V_Se in tetragonal Bi2O2Se in I4/mmm, no. 139 was studied in DD-RSH-CAM (remark: further charges may be stable), where its double donor level (2+/+) above Ev equals 1.03 eV, its double donor level (2+/+) below Ec equals 0.00 eV, its donor level (+/0) above Ev equals 1.03 eV and its donor level (+/0) below Ec equals 0.00 eV.
La on Al's site next to a vacancy of Al in α-Al2O3 in R-3c was studied in DFT-r2SCAN (remark: La_Al–v_Al(+2) can rearrange into a lower defect; the host may rearrange around La_Al–v_Al(+2); La_Al–v_Al(0) can rearrange into a lower defect; the host may rearrange around La_Al–v_Al(0); La_Al–v_Al can rearrange into a lower defect), where its transition level (2+/0) above Ev equals -0.14 eV.
Within r2SCAN with HSE06 band edges, Cr_Zn in monoclinic copper zinc gallium selenide CuZnGaSe3 in Cm, no. 8 is found to have a donor level (+/0) above Ev of 0.28 eV, a donor level (+/0) below Ec of 0.92 eV, an acceptor level (0/−) above Ev of 1.12 eV and an acceptor level (0/−) below Ec of 0.07 eV.
O vacancy in ZnTi(BO3)2 in P21/c (site 4e at 0.06 0.67 0.9) was studied in DD-RSH-CAM (remark: further charges may be stable), where its double donor level (2+/+) above Ev equals 3.61 eV and its donor level (+/0) above Ev equals 5.31 eV.
Cr on Sc's site in K4Er3ScO8 in R-3m was studied in r2SCAN with HSE06 band edges (remark: 4f levels left out), where its acceptor level (0/−) above Ev equals 4.46 eV, its acceptor level (0/−) below Ec equals 1.04 eV and its double acceptor level (−/2−) above Ev equals 5.49 eV.
N on S's site in AgHg2AlS4 in I-42m was studied in DFT-HSE06 (remark: further charges may be stable), where its transition level (+/−) above Ev equals 0.53 eV and its transition level (+/−) below Ec equals 1.03 eV.
V_O in cubic Na3SbO3 in I-43m, no. 217 was studied in DD-RSH-CAM (remark: further charges may be stable), where its double donor level (2+/+) above Ev equals 1.33 eV, its double donor level (2+/+) below Ec equals 4.14 eV, its donor level (+/0) above Ev equals 2.73 eV and its donor level (+/0) below Ec equals 2.74 eV.
Within DFT-HSE06, O_i in rhombohedral barium zinc platinum oxide Ba3ZnPtO6 in R-3c, no. 167 is found to have a donor level (+/0) above Ev of 0.39 eV, a donor level (+/0) below Ec of 3.92 eV, a transition level (0/2−) above Ev of 2.06 eV and a transition level (0/2−) below Ec of 2.25 eV.
Within r2SCAN with HSE06 band edges, C_O in tetragonal yttrium molybdenum oxide Y2Mo3O12 in P-42_1m, no. 113 (Wyckoff 4e, x = 0.37, y = 0.87, z = 0.69) (remark: further charges may be stable) is found to have a double acceptor level (−/2−) above Ev of 4.28 eV and a double acceptor level (−/2−) below Ec of 0.74 eV.
N_O in diopside (MgCaSi2O6) in C2/c, no. 15 (8f site, fractional coordinates 0.15, 0.02, 0.0) was studied in DFT-HSE06, where its triple donor level (3+/2+) above Ev equals 0.25 eV, its triple donor level (3+/2+) below Ec equals 6.76 eV, its double donor level (2+/+) above Ev equals 0.93 eV, its double donor level (2+/+) below Ec equals 6.08 eV, its donor level (+/0) above Ev equals 1.33 eV and its donor level (+/0) below Ec equals 5.68 eV.
Within DFT-HSE06, F_S in orthorhombic BPS4 in I222, no. 23 is found to have a donor level (+/0) above Ev of 1.07 eV, a donor level (+/0) below Ec of 2.02 eV, an acceptor level (0/−) above Ev of 1.62 eV and an acceptor level (0/−) below Ec of 1.47 eV.
Mn_Ga in wurtz-stannite GaCd2AgS4 was studied in r2SCAN with HSE06 band edges, where its double donor level (2+/+) above Ev equals 0.02 eV, its double donor level (2+/+) below Ec equals 2.20 eV, its donor level (+/0) above Ev equals 0.49 eV, its donor level (+/0) below Ec equals 1.73 eV, its acceptor level (0/−) above Ev equals 1.07 eV and its acceptor level (0/−) below Ec equals 1.15 eV.
Within r2SCAN with HSE06 band edges, N_O in monoclinic calcium aluminum oxide Ca11Al14O32 in C2, no. 5 (on the 4c site with fractional coordinates (0.15, 0.55, 0.44)) is found to have a donor level (+/0) above Ev of 0.76 eV, a donor level (+/0) below Ec of 4.13 eV, an acceptor level (0/−) above Ev of 2.46 eV and an acceptor level (0/−) below Ec of 2.44 eV.
F on Se's site in Cu2CdSiSeS3 in Cm was studied in r2SCAN with HSE06 band edges, where its transition level (+/−) above Ev equals 1.88 eV and its transition level (+/−) below Ec equals 0.21 eV.
F vacancy in α-KHF2 in I4/mcm was studied in r2SCAN with HSE06 band edges, where its transition level (+/−) above Ev equals 6.77 eV and its transition level (+/−) below Ec equals 2.62 eV.
Electrons trapped by the film itself in non-crystalline Te–O (33.3 at.% Te and 66.7 at.% O) (⟨…⟩ over sites) was studied in DFT-HSE06 (remark: this method failed its lab check; a learned potential made the glass), where its acceptor level (0/−) above Ev equals 3.03 eV, its acceptor level (0/−) below Ec equals 0.89 eV, its double acceptor level (−/2−) above Ev equals 2.02 eV, its double acceptor level (−/2−) below Ec equals 1.90 eV, its transition level (0/2−) above Ev equals 2.52 eV and its transition level (0/2−) below Ec equals 1.40 eV.
Within DFT-HSE06, Al on Hf's site in BaHfF6 in Cmme (remark: further charges may be stable) is found to have an acceptor level (0/−) above Ev of 1.74 eV and an acceptor level (0/−) below Ec of 7.78 eV.
The N_O–N_O center in hafnon (HfSiO4) was studied in DFT-HSE06 (remark: the host may rearrange around N_O–N_O(+3)), where its triple donor level (3+/2+) above Ev equals 1.51 eV and its triple donor level (3+/2+) below Ec equals 5.73 eV.
H_i in orthorhombic vanadium oxide V2O5 in Pnma, no. 62 was studied in r2SCAN+rVV10 with HSE06 band edges, where its donor level (+/0) above Ev equals 2.69 eV and its donor level (+/0) below Ec equals 0.87 eV.
O vacancy in Ba2BiSbO6 in C2/m (site 4i at 0.27 0 0.21) was studied in DFT-HSE06, where its transition level (2+/0) above Ev equals 1.49 eV, its transition level (2+/0) below Ec equals 1.32 eV, its acceptor level (0/−) above Ev equals 2.58 eV, its acceptor level (0/−) below Ec equals 0.23 eV, its double acceptor level (−/2−) above Ev equals 2.62 eV and its double acceptor level (−/2−) below Ec equals 0.19 eV.
Within r2SCAN with HSE06 band edges, Al on Zn's site in ZnBe3Te4 in P-43m is found to have a transition level (+/−) above Ev of 2.48 eV and a transition level (+/−) below Ec of 0.23 eV.
La_Ca in double perovskite MoCaSr2O6 was studied in DFT-HSE06 (remark: further charges may be stable), where its double donor level (2+/+) above Ev equals 0.78 eV and its double donor level (2+/+) below Ec equals 3.00 eV.
Experiment gives Si (Fd-3m) a defect level above the valence band of 67 meV (single crystal, for Al, shallow acceptor) and a defect level above the valence band of 68.5 meV (for Al, acceptor, ionisation energy). Al_Si in open-framework Si (Si24) in Cmcm, no. 63 (8f site, fractional coordinates 0, 0.43, 0.16) was studied in DFT-HSE06, where its acceptor level (0/−) above Ev equals 0.03 eV and its acceptor level (0/−) below Ec equals 1.00 eV.
Within r2SCAN+rVV10 with HSE06 band edges, V_Se in α-GeSe is found to have a transition level (2+/0) above Ev of 0.40 eV and a transition level (2+/0) below Ec of 0.96 eV.
Within DFT-HSE06, C_O in calcium-ferrite-type Co2CaO4 (on the 4c site with fractional coordinates (0.3, 0.25, 0.85)) (remark: further charges may be stable) is found to have an acceptor level (0/−) above Ev of 2.33 eV and an acceptor level (0/−) below Ec of 1.23 eV.
S_Si in tetragonal ordered Ge0.5Si0.5S2 in I-4, no. 82 was studied in r2SCAN with HSE06 band edges, where its double acceptor level (−/2−) above Ev equals 2.47 eV and its double acceptor level (−/2−) below Ec equals 1.11 eV.
Within DFT-HSE06, O vacancy in Ca4NiO6 in R-3c (remark: further charges may be stable) is found to have a double donor level (2+/+) above Ev of 0.41 eV and a double donor level (2+/+) below Ec of 2.63 eV.
As on Te's site in Rb2Te3 in Pnma (site 4c at 0.38 0.25 0.17) was studied in DFT-HSE06, where its acceptor level (0/−) above Ev equals 1.03 eV and its acceptor level (0/−) below Ec equals 0.36 eV.
Within PBE0, the O_i–F_O center in β-Ga2O3 in C2/m, no. 12 (remark: the host may rearrange around F_O–O_i(+1); F_O–O_i(-1) has rearranged away from the named sites) is found to have a transition level (+/−) above Ev of 2.35 eV.
Within DFT-HSE06, the V_O–C_O center in cubic In2O3 (remark: the host may rearrange around C_O–v_O(+4)) is found to have a transition level (4+/0) above Ev of 2.16 eV and a transition level (4+/0) below Ec of 0.44 eV.
W_Ta in triclinic bismuth tantalum oxide Bi4Ta2O11 in P-1, no. 2 (Wyckoff position 2i (0.41, 0.2, 0.69)) was studied in DFT-HSE06, where its donor level (+/0) above Ev equals 2.96 eV, its donor level (+/0) below Ec equals 1.10 eV, its acceptor level (0/−) above Ev equals 3.33 eV and its acceptor level (0/−) below Ec equals 0.73 eV.
S_Cl in monoclinic C10Cl8 in P2_1/c, no. 14 (Wyckoff 4e, x = 0.47, y = 0.5, z = 0.16) was studied in r2SCAN+rVV10 with HSE06 band edges, where its acceptor level (0/−) above Ev equals 1.70 eV and its acceptor level (0/−) below Ec equals 1.21 eV.